First-principles data

Ta2PtAl (Immm, orthorhombic) / r2SCAN / main component Vzz of the EFG tensor at Ta -8.70 ×10²¹ V/m² / magnitude of e²qQ/h at the Ta site 667 MHz / frequency of the uppermost Ta NQR line 143 MHz / main component Vzz of the EFG tensor at Al -1.97 ×10²¹ V/m² / ηQ(Al) 0.16
RbYS2 (R-3m) / r²SCAN+rVV10 / main component Vzz of the EFG tensor at Rb -6.88 ×10²¹ V/m² / ηQ(Rb) 0.00 / magnitude of e²qQ/h at the Rb site 22.2 MHz / frequency of the uppermost Rb NQR line 11.1 MHz / main component Vzz of the EFG tensor at Y 2.17 ×10²¹ V/m² / ηQ(Y) 0.00